Simulation summary

1. glassy CuHf: r2SCAN meta-GGA (remark: a learned potential made the glass; this method failed its lab check) total thermal conductivity at 600 K 8.59 W m-1 K-1